1. BaCeO3 (Imma, no. 74), holes: r2SCAN with spin–orbit coupling maximum power factor divided by relaxation time at 300 K with a Seebeck coefficient magnitude of at least 100 μV/K 10 ×10¹⁰ W/(m K² s)